* ZrVAg (P4/nmm, no. 129): HISS+SOC computed E$_{gap}$ 0.0 eV